{"compound": "Ag₂GeHgS₄", "space_group": "Pc", "system": "Hᵢ", "method": "r2SCAN with HSE06 band edges", "ε(+/0) − E_v [eV]": 1.52, "E_c − ε(+/0) [eV]": 0.01}
{"compound": "AsP₃Sn₂Zn₂", "space_group": "C2", "system": "hole carriers", "method": "HSE06+SOC", "maximum S²σ/τ at 300 K for abs(S) ≥ 100 μV/K [×10¹⁰ W/(m K² s)]": 10}
{"compound": "LN-type ZnSnO3", "system": "Re substituting for Sn, 1 in 8", "method": "HSE12s", "remark": "doubtful", "calculated largest energy gap near the Fermi level [eV]": 1.809, "observed": "undoped ZnSnO3 (R3c): band gap = 3.4 eV"}
{"compound": "AsBiMnO₅(001) slab", "space_group": "P1̄", "system": "outermost layer half a layer of O, subsurface Mn, from the bulk band edges", "method": "HSE", "surface electron affinity [eV]": 3.09}
{"compound": "Br₃EuTl", "space_group": "Cmcm", "method": "r2SCAN+rVV10", "magnetization M [μB/atom]": 1.40}
{"compound": "AlNi₄ZnZr₂", "space_group": "P3̄m1", "method": "GGA-PBEsol", "bulk modulus B [GPa]": 162}
{"compound": "Cs₃HO₈Se₂", "space_group": "C2/c", "method": "r²SCAN", "electron mass in a direction 5° away from the perpendicular to the b–c plane [m0]": 0.56, "effective mass of electrons along the crystallographic b axis [m0]": 0.58, "effective mass of electrons at an angle of 5° to the crystallographic c axis [m0]": 0.61}
{"compound": "dihafnium silicide", "space_group": "I4/mcm", "system": "+3% [100] uniaxial strain", "method": "MN12-SX", "calculated VBM–CBM gap [eV]": 0.00}
{"compound": "AlRhY₄Zn₂(0001) slab", "space_group": "R3̄m", "system": "outermost layer half a layer of Zn, subsurface Y", "method": "r²SCAN", "electron work function [eV]": 3.29}
{"compound": "MoNb₃Ru₂", "space_group": "Cmmm", "system": "+1.5% equibiaxial strain in (001)", "method": "r²SCAN", "lowest zone-center optical phonon frequency (negative if imaginary) [cm⁻¹]": 113.5}
{"compound": "Ba4SrTe5", "space_group": "I4/mmm", "method": "rev-vdW-DF2", "calculated VBM–CBM gap [eV]": 1.45}
{"compound": "Ru₅Ta", "space_group": "P6̄2m", "method": "r²SCAN", "hyperbolic window width [eV]": 0.00, "mean interband ε″ (800–2500 nm)": 92}
{"compound": "Mn3CoSi", "space_group": "P213", "method": "r²SCAN", "shear modulus [GPa]": 87, "Young's modulus [GPa]": 214}
{"compound": "In₂Sn₂Sr₃", "space_group": "Immm", "method": "r²SCAN", "bulk modulus B [GPa]": 36}
{"compound": "Nb₃O₆Y", "space_group": "P6₃/mcm", "method": "HSE", "calculated VBM–CBM gap [eV]": 2.01}
{"compound": "AuBiIn", "space_group": "C2/m", "method": "r2SCAN+rVV10", "N(E_F) including spin-orbit coupling [per eV per atom]": 0.38}
{"compound": "Sc₃Sn₂Zr", "space_group": "P4̄m2", "method": "r²SCAN", "shear modulus [GPa]": 40.8, "Young's modulus [GPa]": 104, "Poisson coefficient": 0.28, "D_calc [g/cc]": 5.39, "bulk modulus B [GPa]": 77.2, "A_U": 0.77}
{"compound": "AlBaSr₂", "space_group": "P4mm", "method": "r²SCAN", "shear modulus [GPa]": 11.7, "Young's modulus [GPa]": 28.3, "Poisson coefficient": 0.21, "D_calc [g/cc]": 3.08, "bulk modulus B [GPa]": 16.0, "A_U": 0.12}
{"compound": "Bi₂LaRh", "space_group": "P4/nmm", "method": "r2SCAN+rVV10", "d ln M/d ln V": 1.47, "bulk modulus B [GPa]": 68.9}
{"compound": "orthorhombic lutetium fluoride", "method": "r²SCAN", "V/N [Å3/atom]": 11.6}
{"compound": "AsGd₂O₈V", "space_group": "I4̄m2", "method": "r2SCAN shifted to the HSE06 gap", "long-wavelength index of refraction": 1.93, "electronic contribution to the dielectric constant": 3.74, "RI at 589 nm": 1.97, "double refraction at long wavelengths": 0.129, "birefringence at a wavelength of 589 nm": 0.138, "reciprocal dispersive power": 35}
{"compound": "chalcopyrite CdSiAs2", "space_group": "I-42d", "method": "GGA-PBEsol", "remark": "without LO-TO splitting", "maximum zone-center phonon frequency (no LO-TO splitting) [cm⁻¹]": 380}
{"compound": "bismuth diselenide", "space_group": "C2/m", "system": "T = 300 K", "method": "r2SCAN+rVV10", "intragrain lattice thermal conductivity along a for a grain size of 100 nm [W/(m K)]": 0.80, "κ_L ∥ b (within one 100 nm grain) [W/(m K)]": 2.5, "κ_L ∥ c (within one 100 nm grain) [W/(m K)]": 0.87}
{"compound": "Co₅Ir", "space_group": "C2/m", "method": "r²SCAN", "remark": "metallic, and in good metals electrons carry most of the heat", "K/μ": 2.09, "compressional wave velocity [km/s]": 5.53, "shear sound velocity [km/s]": 2.99, "average speed of sound [km/s]": 3.34, "Debye characteristic temperature [K]": 438, "glass limit of κ_lat [W/(m K)]": 1.2}